Computed values

We ran vdW-DF2 on PtCoNi$_2$Si$_4$ (Pm, No. 6) and found that its unit cell volume is 112.4 Å³ and its number of atoms in the cell is 8. We ran r2SCAN+U on MnSb2O6 (P321) and found that its unit cell volume is 320.8 Å³, its number of formula units Z is 3 and its volume per atom is 11.88 Å³. We ran r2SCAN meta-GGA on BaPH (R3m, No. 160) and found that its unit cell volume (hexagonal axes, Z = 3) is 223.4 Å³. When NiSe (P4/nmm) is calculated with PBE+D3(BJ), the unit cell volume is 66.59 Å³ and the number of atoms in the cell is 4. We ran r2SCAN meta-GGA on Na$_3$Y(PO$_4$)$_2$ (C2/m, No. 12) and found that its cell volume V (Z = 2) is 347.5 Å³. We ran vdW-DF3-opt2 on PdAu$_5$Ag$_4$ (Cmmm, No. 65) and found that its cell volume (Z = 2) is 340.5 Å³. When YGaGe (P63/mmc) is calculated with DFT (PBEsol), the conventional cell volume is 119.6 Å³, the number of formula units Z is 2 and the volume per atom is 19.94 Å³. We ran r2SCAN+D4 on GaGeS (R$\bar{3}$m, No. 166) and found that its volume of the conventional unit cell (hexagonal axes) is 399.2 Å³ and its number of atoms in the cell is 18. When Ga$_4$SiGeS$_2$ (I$\bar{4}$, No. 82) is calculated with MACE-MPA-0 (machine-learned potential), the unit cell volume is 356.2 Å³, the number of formula units Z is 2 and the volume per atom is 22.26 Å³. When MgIn$_2$Ga$_2$O$_7$ (P6$_3$mc, No. 186) is calculated with r2SCAN meta-GGA, the cell volume (24 atoms) is 277.7 Å³. When Zr$_6$PdSb (Pm$\bar{3}$, No. 200) is calculated with rSCAN, the cell volume V (8 atoms) is 168.9 Å³. We ran HSE06 hybrid DFT on LaLuI$_6$ (R3, No. 146) and found that its conventional cell volume (hexagonal axes) is 1238 Å³, its number of atoms in the cell is 24 and its volume per atom is 51.60 Å³. When Li$_2$Mn$_3$NbO$_8$ (C2/m, No. 12) is calculated with PET-OMat-S (machine-learned potential), the conventional cell volume (Z = 2) is 320.8 Å³. When InTe (P$\bar{6}$m2, No. 187) is calculated with PET-MAD-S 1.6+D3(BJ) (machine-learned potential), the conventional cell volume is 281.9 Å³ and the number of formula units Z is 4. We ran MACE-MPA-0 (machine-learned potential) on TiHf2NbO8 (P2) and found that its cell volume V (Z = 1) is 161.7 Å³. We ran HSEsol on HoPt$_3$ (Pm$\bar{3}$m, No. 221) and found that its conventional cell volume (Z = 1) is 65.48 Å³. When ordered AlP$_{0.5}$Sb$_{0.5}$ (R3m, No. 160) is calculated with r2SCAN+rVV10, the volume of the unit cell (hexagonal axes, 12 atoms) is 295.0 Å³. We ran DFT (PBEsol) on Nb4AgAu3In4 (Imm2) and found that its volume of the conventional unit cell (Z = 2) is 440.4 Å³. We ran r2SCAN meta-GGA on Cs$_4$MgCdPb$_2$ (C2/m, No. 12) and found that its volume of the conventional unit cell (16 atoms) is 773.8 Å³. When NiVF$_6$ (P$\bar{1}$, No. 2) is calculated with r2SCAN+U, the unit-cell volume (Z = 1) is 96.00 Å³. When LiZn4PBi2 (P4/mmm) is calculated with DFT (PBEsol), the unit cell volume is 211.9 Å³ and the number of atoms in the cell is 8. When VTaSi$_4$ (Amm2, No. 38) is calculated with DFT (PBEsol), the unit cell volume is 165.4 Å³ and the number of formula units Z is 2. We ran HSE06+D3 on LaIn$_2$I$_5$ (Amm2, No. 38) and found that its volume of the conventional unit cell is 1191 Å³, its number of atoms in the cell is 32 and its volume per atom is 37.23 Å³. We ran DFT (PBEsol) on ZrGe2 (Cmcm) and found that its cell volume V (12 atoms) is 213.1 Å³ and its volume per atom is 17.76 Å³. When In$_4$GeSb$_2$S (Fmm2, No. 42) is calculated with r2SCAN+D3(BJ)-ATM, the volume of the unit cell is 994.9 Å³ and the number of formula units Z is 4. We ran LAK on Sr$_2$TiFeO$_6$ (Fm$\bar{3}$m, No. 225) (remark: doubtful) and found that its volume of the conventional unit cell is 479.2 Å³ and its number of atoms in the cell is 40. We ran GFN1-xTB (tight binding) on RuCo$_2$NiSi$_8$ (P4/mmm, No. 123) (remark: doubtful: it relaxed to a cell whose proportions differ from the given one's by over 8%) and found that its unit-cell volume (12 atoms) is 176.9 Å³. When Ta$_2$CrCo (P4/mmm, No. 123) is calculated with HSE06 hybrid DFT, the volume of the unit cell is 56.95 Å³, the number of atoms in the cell is 4 and the volume per atom is 14.24 Å³. We ran DFT (PBEsol) on Pd4Cu3Ga (I4/mmm) and found that its conventional cell volume is 212.2 Å³ and its number of atoms in the cell is 16. When weissbergite (TlSbS$_2$) is calculated with PBE+D3, the conventional cell volume is 420.5 Å³, the number of formula units Z is 4 and the volume per atom is 26.28 Å³. We ran PET-OMat-S (machine-learned potential) on CaIr2SiP (I4mm) and found that its cell volume (10 atoms) is 164.1 Å³. When SnO(SO$_4$) (C2/c, No. 15) is calculated with r2SCAN meta-GGA, the unit cell volume is 369.0 Å³ and the number of atoms in the cell is 28.